1. half-Heusler IrHfSb [F-43m]: r2SCAN, quasi-harmonic to first order, at constant pressure r2SCAN isobaric heat capacity at 300 K 72.3 J/(mol K)